Simulation summary

Co₂Ga₂Mg (P4/mbm, No. 127) by r2SCAN meta-GGA → permittivity at 633 nm (ε1) 0.12, permittivity at 633 nm (ε2) 23
eta-CNb₄Ni₂ by r2SCAN meta-GGA → permittivity at 633 nm (ε1) 2.9, permittivity at 633 nm (ε2) 24
Ag₄FSe (P2₁/m, No. 11) by r2SCAN meta-GGA → permittivity at 633 nm (ε1) 5.7, permittivity at 633 nm (ε2) 8.1
TaPd4Au3 (C2/m) by r2SCAN meta-GGA → permittivity at 633 nm (ε1) 5.3, permittivity at 633 nm (ε2) 28
Al₃GeSc₄ (Pmm2, No. 25) by r2SCAN meta-GGA → permittivity at 633 nm (ε1) 0.73, permittivity at 633 nm (ε2) 13
Fe₇Ir (P4/mmm, No. 123) by r2SCAN meta-GGA → permittivity at 633 nm (ε1) -2.2, permittivity at 633 nm (ε2) 21
CoNi₂Se₆ (C2/m, No. 12) by r2SCAN+rVV10 → permittivity at 633 nm (ε1) 1.0, permittivity at 633 nm (ε2) 18
Al₃PtY (P2₁/m, No. 11) by r2SCAN meta-GGA → permittivity at 633 nm (ε1) -1.2, permittivity at 633 nm (ε2) 21
CFe₂Ga₂Sc (P4/mmm, No. 123) by r2SCAN meta-GGA → permittivity at 633 nm (ε1) 1.6, permittivity at 633 nm (ε2) 13
Ca₂Pt₂Y (P4/mbm, No. 127) by r2SCAN meta-GGA → permittivity at 633 nm (ε1) -2.0, permittivity at 633 nm (ε2) 17
MoTaTe₄ (Pmn2₁, No. 31) by r2SCAN+rVV10 → permittivity at 633 nm (ε1) 7.6, permittivity at 633 nm (ε2) 11
Ag₄Mg₅Pd (P4/mmm, No. 123) by r2SCAN meta-GGA → permittivity at 633 nm (ε1) -13, permittivity at 633 nm (ε2) 11
LaPdSi₂ (Cmcm, No. 63) by r2SCAN meta-GGA → permittivity at 633 nm (ε1) -1.1, permittivity at 633 nm (ε2) 16
AlCuZn₄ (Fmmm, No. 69) by r2SCAN meta-GGA → permittivity at 633 nm (ε1) -23, permittivity at 633 nm (ε2) 37
Mo₆V (R3̄m, No. 166) by r2SCAN meta-GGA → permittivity at 633 nm (ε1) -1.4, permittivity at 633 nm (ε2) 30
AgAl₃La₃Si₂ (P6̄2m, No. 189) by r2SCAN meta-GGA → permittivity at 633 nm (ε1) 2.8, permittivity at 633 nm (ε2) 28